Simulation summary

Formula; Space group; Functional; Result
tetragonal BeFeCo₂; P4/mmm, #123; PET-OMat-S (machine-learned potential); "unit cell volume 40.49 Å³; number of atoms in the cell 4"
Zn8Al15RhO32; R-3m; r²SCANh; volume of the conventional unit cell (hexagonal axes, Z = 3) 1586 Å³
K3La3S3TeSe2; Cm; PBEsol; cell volume V (Z = 2) 736.7 Å³
hexagonal ZrP₂; P6/mmm, #191; HISS; unit cell volume (3 atoms) 48.02 Å³
NaMg2InS4; I-42m; r2SCAN; "volume of the conventional unit cell (16 atoms) 393.0 Å³; volume per atom 24.56 Å³"
trigonal CuCoNiSn₂; P3m1, #156; SG4; unit cell volume (5 atoms) 77.10 Å³
Hf2TiMoSi4; Pm; PBE; "volume of the unit cell 127.1 Å³; number of atoms in the cell 8; volume per atom 15.88 Å³"
Cd2WGeO6; R3; PET-MAD-S 1.6 (machine-learned potential); "unit-cell volume (hexagonal axes) 383.5 Å³; number of formula units Z 3"
tetragonal LaCuOS; P4/nmm, #129; AM05; unit cell volume (8 atoms) 130.6 Å³
orthorhombic NiAsSe; Pmn2₁, #31; r2SCAN; "volume of the conventional unit cell 102.7 Å³; number of formula units Z 2; volume per atom 17.12 Å³"
orthorhombic Ga₂AlP₃; Cmc2₁, #36; r2SCAN; cell volume V (24 atoms) 488.8 Å³
Cu6TaNbTe8; F-43m; r2SCAN; "conventional cell volume 1695 Å³; number of formula units Z 4; volume per atom 26.49 Å³"
α'-Sr₂SiO₄; -; r2SCAN; volume of the conventional unit cell (28 atoms) 389.2 Å³
monoclinic AuFeV₂O₈; P2₁/m, #11; PBE+U; cell volume V (Z = 2) 293.3 Å³
GaAlSbP; Pm; LDA; "conventional cell volume 384.1 Å³; number of formula units Z 4"
monoclinic H₂PoCl₆; C2/c, #15; r²SCAN+rVV10; "unit-cell volume 883.4 Å³; number of atoms in the cell 36"
monoclinic FeNb₂O₆; C2/m, #12; PBEsol; unit cell volume (18 atoms) 218.0 Å³
tetragonal HfVGe; I4/mmm, #139; PET-MAD-S 1.6 (machine-learned potential); "unit-cell volume (Z = 4) 197.2 Å³; volume per atom 16.43 Å³"
orthorhombic Nd₃SiTe₂; Immm, #71; r²SCAN+rVV10; "cell volume 368.4 Å³; number of formula units Z 2; volume per atom 30.70 Å³"
hexagonal SrPt₃Ga₂; P6/mmm, #191; HSE06; unit-cell volume (Z = 1) 110.5 Å³
Pb3HfTi2O9; Pm; MACE-MPA-0 (machine-learned potential); volume of the conventional unit cell (15 atoms) 215.6 Å³
monoclinic SrPdZnGa; Cm, #8; vdW-DF2; "volume of the unit cell (Z = 2) 200.7 Å³; volume per atom 25.08 Å³"
tetragonal CsCa₄Bi₃; P4/mmm, #123; r²SCAN+rVV10; conventional cell volume (Z = 1) 338.2 Å³
In3GaH12; R-3m; PBEsol; unit cell volume (hexagonal axes, 48 atoms) 746.2 Å³